Compound & Space group & Method & Result \\
\hline
pyrite-type platinum diantimonide & Pa-3 & N12 & unit cell volume (12 atoms) 265.8 Å³ \\
O$_{10}$SrV$_{4}$ & C2/m & r2SCAN+U & unit cell volume 467.7 Å³; number of formula units Z 2 \\
GaInMgTe$_{4}$ & I-4 & r2SCAN+rVV10 & unit cell volume 466.5 Å³; number of atoms in the cell 14 \\
Au$_{2}$CTa$_{2}$ & R-3m & vdW-DF3-opt2 & unit cell volume (hexagonal axes) 229.7 Å³; number of formula units Z 3; volume per atom 15.31 Å³ \\
O$_{8}$Pt$_{6}$Y & Pm-3 & r2SCAN & unit cell volume 189.3 Å³; number of atoms in the cell 15 \\
Na$_{2}$O$_{7}$SrTa$_{2}$ & I4mm & r2SCAN & unit cell volume (24 atoms) 319.0 Å³ \\
BaGeO$_{5}$Ti & C2/c & r2SCAN & unit cell volume (Z = 4) 435.8 Å³ \\
Cl$_{4}$K$_{2}$Te & P4/mmm & PBE & unit cell volume 238.8 Å³; number of atoms in the cell 7 \\
ordered SrBr$_{0.75}$Cl$_{1.25}$ & Pm & LDA & unit cell volume (12 atoms) 350.4 Å³; volume per atom 29.20 Å³ \\
HgNiRhSc & F-43m & vdW-DF-cx & unit cell volume 250.6 Å³; number of formula units Z 4 \\
BCa$_{2}$N$_{3}$Zn & I4/mmm & PBE & unit cell volume (Z = 4) 383.0 Å³; volume per atom 13.68 Å³ \\
α-Zr & P63/mmc & PBE & unit cell volume (2 atoms) 47.12 Å³ \\
Ge$_{2}$TiV$_{2}$W & P4mm & PBEsol & unit cell volume 86.13 Å³; number of atoms in the cell 6 \\
Ga$_{3}$Lu$_{5}$ & P6$_{3}$/mcm & r2SCAN & unit cell volume 381.3 Å³; number of atoms in the cell 16 \\
AlNb$_{2}$ & I4/mcm & r2SCAN+rVV10 & unit cell volume (12 atoms) 208.8 Å³ \\
Al$_{2}$CdCu$_{4}$Te$_{8}$Zn & Amm2 & PBEsol & unit cell volume 869.1 Å³; number of formula units Z 2 \\